DFT results

formula & symmetry & method & remark & result \\
\hline
ZrNbGe4 & F222 & r2SCAN & - & volume of the conventional unit cell 410.4 Å³; number of formula units Z 4 \\
YRh2Ge2 & I4/mmm & r2SCAN+rVV10 & - & cell volume V 172.2 Å³; number of formula units Z 2; volume per atom 17.22 Å³ \\
CaAgSn & Pnma & r2SCAN & - & cell volume V (Z = 4) 295.2 Å³ \\
CdZnGe2As4 & I-4 & r2SCAN & - & unit-cell volume 382.1 Å³; number of formula units Z 2; volume per atom 23.88 Å³ \\
NaErS2 & R-3m & r2SCAN & - & volume of the conventional unit cell (hexagonal axes, Z = 3) 264.2 Å³ \\
Y4SnCBi & Cmcm & r2SCAN & - & cell volume (28 atoms) 738.9 Å³ \\
Y3CoC4 & Immm & r2SCAN & - & unit cell volume (16 atoms) 221.4 Å³; volume per atom 13.84 Å³ \\
K2H6PbO6 & R-3 & MACE-MPA-0 (machine-learned potential) & doubtful: it relaxed to a cell whose proportions differ from the given one's by over 8% & unit cell volume (hexagonal axes, 45 atoms) 529.8 Å³ \\